DFT results

With GGA-PBEsol, we obtain for ScNbP₂ in No. 26 a conventional cell volume (Z = 2) of 124.2 Å³. Calculations on Mn₃RuGaSb₅ in No. 12 with r2SCAN+rVV10 yield a unit-cell volume (40 atoms) of 829.2 Å³. Calculations on Sr₂MnZnO₂Se₂ in No. 8 with r²SCAN yield a cell volume of 336.0 Å³, a number of atoms in the cell of 16 and a volume per atom of 21.00 Å³. With rigid-ion Morse (force field), we obtain for Zn₄SnGeSi₂O₁₂ in No. 146 a unit cell volume (hexagonal axes) of 591.3 Å³ and a number of formula units Z of 3. With rev-vdW-DF2, we obtain for Rb₂TaSCl₅ in No. 107 a unit cell volume of 500.6 Å³ and a number of atoms in the cell of 18. With r²SCAN, we obtain for Lu₂HgF₈ in No. 12 a conventional cell volume of 269.9 Å³, a number of atoms in the cell of 22 and a volume per atom of 12.27 Å³. Calculations on NaInSn₂ in No. 19 with r²SCAN yield a unit cell volume (16 atoms) of 481.1 Å³. With OFR2, we obtain for SrNiAuCd in R3m a volume of the unit cell (hexagonal axes) of 274.8 Å³ and a number of formula units Z of 3. Calculations on TlAlPAs in No. 25 with MACE-MPA-0 (machine-learned potential) yield a cell volume V (Z = 2) of 203.2 Å³. With MACE-MPA-0 (machine-learned potential), we obtain for IrAu in Pm-3m a unit cell volume of 32.59 Å³ and a number of formula units Z of 1. Calculations on C8H10Sb2 in P21/c with HSE06+D3(BJ) yield a conventional cell volume (40 atoms) of 390.5 Å³ and a volume per atom of 9.763 Å³. With r2SCAN+U, we obtain for CuCo(SeO₃)₂ in No. 14 a cell volume of 229.8 Å³ and a number of formula units Z of 2. With MACE-MPA-0 (machine-learned potential), we obtain for Cr₂Ni₅Pt in No. 139 a conventional cell volume (Z = 2) of 192.8 Å³. Calculations on AlPd₃ in No. 166 with r2SCAN+rVV10 yield a unit-cell volume (hexagonal axes, 12 atoms) of 172.2 Å³. Calculations on Pb₈S₇Se in No. 42 with rev-vdW-DF2 yield a cell volume V of 1686 Å³ and a number of formula units Z of 4. With HSEsol+SOC, we obtain for BaCu2In in R-3m a cell volume V (hexagonal axes, 12 atoms) of 296.4 Å³. With PET-OMat-S+D3(BJ) (machine-learned potential), we obtain for SnSi7C8 in R3m a conventional cell volume (hexagonal axes, 48 atoms) of 524.4 Å³. Calculations on Sr₂Cu₂O₅ in No. 55 with HSE yield a unit cell volume (Z = 2) of 222.1 Å³. Calculations on Ti₁₅MnSi₁₆ in No. 8 with LDA yield a unit cell volume of 895.4 Å³, a number of atoms in the cell of 64 and a volume per atom of 13.99 Å³. With SCAN+rVV10, we obtain for LaAg₂Pb₂ in No. 139 a unit-cell volume (Z = 2) of 257.0 Å³ and a volume per atom of 25.70 Å³. Calculations on SnNbVS6 in Cm with PBE+D3(BJ) yield a volume of the unit cell (Z = 2) of 346.4 Å³. Calculations on NaSb in No. 14 with GGA-PBEsol yield a unit cell volume of 464.6 Å³, a number of formula units Z of 8 and a volume per atom of 29.04 Å³. With GGA-PBEsol, we obtain for CuTiNS in No. 166 a unit cell volume (hexagonal axes, 24 atoms) of 299.5 Å³ and a volume per atom of 12.48 Å³. Calculations on PbTi₃O₇ in No. 119 with r2SCANh yield a unit cell volume (22 atoms) of 253.9 Å³. Calculations on NbReGa₈ in No. 221 with r²SCAN yield a conventional cell volume of 202.2 Å³ and a number of formula units Z of 1. Calculations on MoIrGe in No. 74 with GGA-PBEsol yield a unit cell volume (12 atoms) of 175.9 Å³. Calculations on NaSi₂P₅ in No. 12 with r2SCAN+rVV10 yield a unit cell volume (Z = 4) of 690.6 Å³. Calculations on SrCa₃Pb₂Sn₂O₁₂ in No. 1 with GGA-PBEsol yield a unit cell volume of 264.9 Å³ and a number of formula units Z of 1. Calculations on MgWSe₄ in No. 13 with TM yield a volume of the unit cell (Z = 2) of 278.4 Å³. Calculations on Ca₅Ag in No. 123 with r²SCAN yield a volume of the conventional unit cell (Z = 1) of 220.4 Å³. With GGA-PBE, we obtain for GeC₅Si₂ in No. 8 a unit cell volume of 154.1 Å³ and a number of atoms in the cell of 16. Calculations on ZrTa2O7 in Cm with HSEsol yield a cell volume (Z = 6) of 832.2 Å³.